Formula	Space group	Case	Method	Remark	Result
CePd2Al	Pnma	-	DFT (r2SCAN)	-	N_5d(E_F) of Ce in states/(eV·Ce atom) 0.53; N_4f(E_F) of Ce in states/(eV·Ce atom) 1.06; N_4d(E_F) of Pd in states/(eV·Pd atom) 0.14; N_3p(E_F) of Al in states/(eV·Al atom) 0.53
VNi14Ge	P4/mmm	-	DFT (r2SCAN)	-	Bader volume averaged over V sites 9.1 Å3; Bader volume averaged over Ni sites 10.8 Å3; Bader volume averaged over Ge sites 12.2 Å3
RbVS2	C2/c	-	hybrid DFT (HSE06)	-	theoretical smallest direct band-gap energy E_g,dir 2.02 eV
(111)-oriented Be3InBP4 surface	P-43m	-	DFT (r2SCAN)	perhaps lowered by a distortion	surface formation energy 0.45 J/m2
Fr2Li3Br5	C2/m	-	r²SCAN+rVV10	-	Bader volume averaged over Fr sites 42.4 Å3; Bader volume averaged over Li sites 3.9 Å3; Bader volume averaged over Br sites 43.2 Å3
TiSe	P63/mmc	+1% uniaxial strain along [0001], other dimensions held	DFT (PBEsol)	-	wavenumber of the lowest-lying optical phonon at the Brillouin zone centre (negative if imaginary) 171.5 cm⁻¹
α-cristobalite GeO2	P41212	-	DFT (r2SCAN)	-	average frequency weighted by the Ge partial VDOS 300 cm⁻¹; average frequency weighted by the O partial VDOS 492 cm⁻¹
Ti2Ni	I4/mmm	(001) surface, 14.4 Å film	DFT (r2SCAN)	-	average nearest-neighbour interatomic distance 2.605 angstrom; extent of the slab's atomic coordinates along the surface normal 12.78 angstrom; minimum interatomic distance 2.597 angstrom
RhIrGe4	C2/c	-	DFT (r2SCAN)	-	R at λ = 450 nm 47 %; R at λ = 550 nm 54 %; R at λ = 633 nm 63 %; R at λ = 650 nm 64 %
MgZn6Mn12O24	P1	-	r²SCAN+U shifted to the HSE06 gap	-	RI at 589 nm (vibration direction 46° from b) 2.12; n (λ = 589 nm, E along another direction 46° from b) 2.27; n (λ = 589 nm, E at 27° to a) 2.40
SnSb2Te4	R-3m	-	r²SCAN+rVV10	-	one-dimensional r.m.s. amplitude of vibration of tin atoms at 298 K 0.132 angstrom; one-dimensional r.m.s. amplitude of vibration of antimony atoms at 298 K 0.130 angstrom; one-dimensional r.m.s. amplitude of vibration of tellurium atoms at 298 K 0.111 angstrom
CuBiHfS4	Imma	-	DFT (r2SCAN)	-	directionally averaged hole effective mass (harmonic mean) 0.624 mₑ
LaNiSb	P63/mmc	-	DFT (r2SCAN)	-	N_5d(E_F) of La in states/(eV·La atom) 0.53; N_4f(E_F) of La in states/(eV·La atom) 0.039; N_3d(E_F) of Ni in states/(eV·Ni atom) 0.20; N_5s(E_F) of Sb in states/(eV·Sb atom) 0.002; N_5p(E_F) of Sb in states/(eV·Sb atom) 0.12
TiCo6Ga	P4/mmm	-	DFT (r2SCAN)	-	magnetization M 0.92 μB per atom
Cu2CdTiS2Se2	Fmm2	-	DFT (PBEsol)	-	wavenumber of the lowest-lying optical phonon at the Brillouin zone centre (negative if imaginary) 49.42 cm⁻¹
SrHfSi3O9	P-6c2	holes	r²SCAN + SOC	-	absolute Seebeck coefficient S(T = 300 K) at doping level N = 1e+18 cm⁻³ 707 μV K⁻¹; absolute Seebeck coefficient S(T = 300 K) at doping level N = 1e+19 cm⁻³ 508 μV K⁻¹; absolute Seebeck coefficient S(T = 300 K) at doping level N = 1e+20 cm⁻³ 310 μV K⁻¹; absolute Seebeck coefficient S(T = 300 K) at doping level N = 1e+21 cm⁻³ 116 μV K⁻¹
Be2Ge2As3P	C2	(101) surface	r²SCAN+rVV10	-	surface formation energy 1.17 J/m2
TaVO4	Cmmm	-	r²SCAN+U	-	B/G 2.25; longitudinal elastic wave velocity (v_l) 7.00 km/s; transverse wave speed c_T 3.70 km/s; average sound velocity 4.13 km/s; T_Debye 551 K; theoretical minimum κ_L 1.6 W/m·K
TaTe4I	P-1	-	r²SCAN+rVV10	-	magnetization M 0.00 μB per atom
AgVP2S6	P1	-	spin-polarised G0W0@HSE06	-	HSE06+G0W0 offset of the lowest empty d level above the conduction band minimum 0.00 eV
CaFe2O4-type BaDy2S4	-	-	hybrid DFT (HSE06)	-	static k value 14.5
BiSb3S4Te2	Cm	+2% uniaxial strain along [010], other dimensions held	r²SCAN+D3(BJ)	-	wavenumber of the lowest-lying optical phonon at the Brillouin zone centre (negative if imaginary) -47.09 cm⁻¹
Ca4Cu2Al3	C2/m	-	DFT (r2SCAN)	-	EFG V_zz (Cu) -2.81 ×10²¹ V/m²; copper electric field gradient (EFG) asymmetry parameter 0.96; magnitude of the Cu quadrupole coupling constant 15.0 MHz; frequency of the uppermost Cu NQR line 8.55 MHz
hexagonal NbSi2(10-10)/tetragonal AgInSe2(101) interface	-	-	r²SCAN+rVV10	-	shortest interatomic distance across the interface 2.34 angstrom; interface dipole potential -1.49 eV
LuH2I	R-3m	-	rVV10	-	enthalpy of formation -0.98 eV per atom
Cu2CrSiS4	I-42m	-	r²SCAN + SOC	-	orbital moment μ_L of Cr for spins parallel to the c axis -0.039 Bohr magnetons
PdNb2Te6	-	Ir substituting for Nb in a sheet, 1 in 6	rev-vdW-DF2	-	density of electronic states g(E) within roughly 0.4 eV on either side of the Fermi level 0.341 states/eV per atom
C14H8Mn2N2O10	P21/c	-	r²SCAN+rVV10 shifted to the HSE06 gap	-	theoretical E_onset − E_g 0.05 eV; direct absorption edge (α = 10 μm⁻¹) 4.10 eV; direct absorption coefficient at 589 nm 0.00 per μm; η_max of an ideal 0.5 μm thick solar cell (direct transitions only) 5.3 %
Ba2Pd6CuP	R-3m	-	DFT (r2SCAN)	-	EFG V_zz (Ba) -4.74 ×10²¹ V/m²; barium electric field gradient (EFG) asymmetry parameter 0.00; magnitude of the Ba quadrupole coupling constant 27.1 MHz; frequency of the uppermost Ba NQR line 13.5 MHz; EFG V_zz (Cu) 6.64 ×10²¹ V/m²; copper electric field gradient (EFG) asymmetry parameter 0.00
NiAsS	Pmn21	-	SevenNet-l3i5 (machine-learned potential)	without LO-TO splitting	highest-frequency Γ mode without LO–TO splitting 302 cm⁻¹
La5SnTe4	I4/m	-	r²SCAN+rVV10	-	interband contribution to ε_2 at 0.5 eV 9.0; interband contribution to ε_2 at 0.75 eV 2.6; interband contribution to ε_2 at 1 eV 1.4; interband contribution to ε_2 at 1.25 eV 2.2; interband contribution to ε_2 at 1.5 eV 6.1; interband contribution to ε_2 at 2 eV 7.3
Nd2InNO3	I4mm	-	MACE-MPA-0 (machine-learned potential)	-	elastic tensor component C44 61.94 GPa; Poisson's ratio ν_H in the Hill approximation 0.302; speed of sound (longitudinal, polycrystalline) 4.931 km/s; polycrystalline shear wave velocity 2.627 km/s; elastic-constant Debye temperature T_D 350.1 K